DFT results

## zinc(II) oxide
BLYP results
cell volume V (Z = 2): 50.92 Å³
volume per atom: 12.73 Å³

## Y2Ir4Ga3Ge (space group P-4m2)
r2SCAN results
cell volume V (Z = 1): 179.4 Å³

## CaMgNH (space group C2)
PET-OMat-S (machine-learned potential) results
cell volume V: 427.8 Å³
number of atoms in the cell: 32
volume per atom: 13.37 Å³

## LaZn3Ge (space group Cmcm)
PBEsol results
cell volume V (Z = 4): 372.8 Å³
volume per atom: 18.64 Å³

## geikielite (magnesium metatitanate) (space group R-3)
PBEsol results
cell volume V (hexagonal axes): 306.1 Å³
number of atoms in the cell: 30

## aluminium oxide (space group Pna21)
HSE06 results
cell volume V: 358.0 Å³
number of formula units Z: 8

## KCuP2Se5 (space group P21/c)
r2SCAN+rVV10 results
cell volume V: 915.5 Å³
number of atoms in the cell: 36

## AcBO3 (space group P21/m)
r2SCAN results
cell volume V: 140.1 Å³
number of atoms in the cell: 10

## Rb2SrSnTe4 (space group I-42m)
r2SCAN results
cell volume V (Z = 2): 636.9 Å³

## AgCu3O2 (space group R-3m)
SevenNet-0 (machine-learned potential) results
cell volume V (hexagonal axes, 18 atoms): 252.6 Å³
volume per atom: 14.04 Å³

## Sr2SbAsO6 (space group C2/m)
SevenNet-l3i5 (machine-learned potential) results
cell volume V (Z = 2): 275.0 Å³

## MgHg2ZnTe4 (space group I-4)
r2SCAN+rVV10 results
cell volume V: 521.0 Å³
number of formula units Z: 2
volume per atom: 32.56 Å³

## Y2BiSbO8 (space group Cmmm)
PBEsol results
cell volume V (Z = 2): 331.3 Å³

## V2TaMoC4 (space group C2/m)
PET-OMat-S (machine-learned potential) results
cell volume V: 159.7 Å³
number of formula units Z: 2

## AgSeO3 (space group P21/m)
rVV10 results
cell volume V (Z = 2): 146.5 Å³
volume per atom: 14.65 Å³

## CdZn5O6 (space group Cm)
PET-MAD-S 1.6 (machine-learned potential) results
cell volume V (Z = 2): 298.8 Å³

## Ba2ZrTiO6 (space group Fm-3m)
PBEsol results
cell volume V: 539.8 Å³
number of formula units Z: 4

## ZnIn3AsTe4 (space group P1)
r2SCAN+rVV10 results
cell volume V (Z = 1): 290.0 Å³
volume per atom: 32.22 Å³

## Cs4Hg3ZnGa4Te12 (space group C2/c)
r2SCAN+rVV10 results
cell volume V: 3576 Å³
number of formula units Z: 4
volume per atom: 37.25 Å³

## TaNbWCu (space group P4mm)
r2SCAN+SOC results
cell volume V (Z = 1): 63.82 Å³

## Ag2CoGeSe4 (space group Pmn21)
HISS results
remark: not the ground state
cell volume V (16 atoms): 396.5 Å³
volume per atom: 24.78 Å³

## MgScZr2C (space group P4/mmm)
PET-OMAD-S (machine-learned potential) results
cell volume V (5 atoms): 93.69 Å³

## CaRu2S6 (space group P-31m)
PBEsol results
cell volume V: 159.3 Å³
number of formula units Z: 1
volume per atom: 17.71 Å³

## fergusonite samarium orthoniobate
HSE06+D3 results
cell volume V (24 atoms): 300.5 Å³
volume per atom: 12.52 Å³

## Li2In2SiS6 (space group Cc)
AM05 results
cell volume V: 981.6 Å³
number of formula units Z: 4

## Na3Tl3FeO4 (space group P63mc)
PBE+U results
cell volume V: 407.9 Å³
number of atoms in the cell: 22

## RbKSiO3 (space group P21)
r2SCAN results
cell volume V (12 atoms): 200.0 Å³

## YNb3Al8 (space group R3m)
MACE-MPA-0 (machine-learned potential) results
cell volume V (hexagonal axes): 611.1 Å³
number of formula units Z: 3

## Ti2VTeSe4 (space group C2/m)
r2SCAN+rVV10 results
cell volume V (32 atoms): 693.8 Å³
volume per atom: 21.68 Å³

## Zn3Sc2N4 (space group P4/mmm)
r2SCAN results
cell volume V: 123.4 Å³
number of atoms in the cell: 9

## Mg31NiO32 (space group Pm-3m)
r2SCAN+U results
cell volume V: 593.9 Å³
number of atoms in the cell: 64

## HfPd4Al3 (space group R-3m)
PET-OMAD-S (machine-learned potential) results
cell volume V (hexagonal axes): 362.5 Å³
number of atoms in the cell: 24